crystal; symmetry; method; result
cubic Ca₃GaN; Pm-3m; LDA; "volume of the conventional unit cell (Z = 1) 108.9 Å³; volume per atom 21.78 Å³"
cubic Hf₄Ir₄MoW₃Zr₄; P-43m; PET-MAD-S 1.6 (machine-learned potential); "volume of the conventional unit cell 285.8 Å³; number of atoms in the cell 16; volume per atom 17.86 Å³"